AuAgRh2Ba4N2 [P4/mmm, #123], P4/mmm-type order, 0% pairs of dissimilar atoms; r2SCAN+SOC; average DOS within approximately ±0.4 eV of the Fermi level: 0.402 states/eV per atom
Sn4Ge3C [P-43m, #215]; PBEsol; average DOS within approximately ±0.4 eV of the Fermi level: 0.175 states/eV per atom; energy relative to the composition-weighted average of SnC and SnGe in their F-43m forms: 144.9 meV per atom
Bi2In4NiCuPd2 [P3m1, #156], periodic 2/2 multilayer; AM05; average DOS within approximately ±0.4 eV of the Fermi level: 0.455 states/eV per atom
Sr-Hg-Ga compound Sr4Hg3Ga [Pmm2, #25]; HSE03; average DOS within approximately ±0.4 eV of the Fermi level: 0.741 states/eV per atom
Ti2NbFe2Pd [I4/mmm]; LDA; average DOS within approximately ±0.4 eV of the Fermi level: 0.854 states/eV per atom
La-Pt-Zn compound LaPt4Zn6 [P-6m2, #187], Mg_Zn (11-fold site), substituted fraction x = 1/18; HSE06; average DOS within approximately ±0.4 eV of the Fermi level: 0.307 states/eV per atom
TiCrRu4Ir2 [Cmmm]; rMS-RPBEl; average DOS within approximately ±0.4 eV of the Fermi level: 0.945 states/eV per atom; energy relative to the composition-weighted average of TiCrIr6 and TiCrRu6 in their P4/mmm forms: -32.15 meV per atom
Zr-Ni-Au compound Zr2Ni2Au [P4/mbm, #127], Ti_Zr, substituted fraction x = 1/12; PBEsol; average DOS within approximately ±0.4 eV of the Fermi level: 0.710 states/eV per atom
Ni-Pt-Al compound NiPtAl4 [Pmmn, #59], periodic 2/2 multilayer; SCAN+rVV10; average DOS within approximately ±0.4 eV of the Fermi level: 0.391 states/eV per atom
TaSn3SSe7 [P3m1]; r2SCAN+D3(BJ); average DOS within approximately ±0.4 eV of the Fermi level: 0.207 states/eV per atom; G_VRH: 22.04 GPa; Young's modulus (Voigt–Reuss–Hill average): 54.78 GPa; elastic stiffness constant C11: 122.3 GPa; elastic stiffness constant C12: 33.87 GPa; elastic stiffness constant C13: 11.35 GPa
tungsten dioxide [Pbcn, #60]; vdW-DF; average DOS within approximately ±0.4 eV of the Fermi level: 0.333 states/eV per atom
La4PdPt3Si4 (lanthanum palladium platinum silicide) [C2, #5], (001) in-plane biaxial strain of +1%; r2SCAN; average DOS within approximately ±0.4 eV of the Fermi level: 0.601 states/eV per atom; strain energy per atom: 2.222 meV per atom; average in-plane normal stress (+ tensile, − compressive): 1.644 GPa
Co3GaC [Pm-3m], Si substituting for C, 1 in 7; SOGGA; average DOS within approximately ±0.4 eV of the Fermi level: 0.978 states/eV per atom
ordered HfTa0.5Nb1.5N3 [P3m1, #156], Ti_Hf (site 1 of 2), substituted fraction x = 1/8; PBEsol; average DOS within approximately ±0.4 eV of the Fermi level: 0.280 states/eV per atom
AlIn3N3As [Pm, #6]; PBEsol; average DOS within approximately ±0.4 eV of the Fermi level: 0.156 states/eV per atom
Al2Ni4IrRuC [P4mm, #99], periodic 1/1 multilayer; LDA; average DOS within approximately ±0.4 eV of the Fermi level: 0.675 states/eV per atom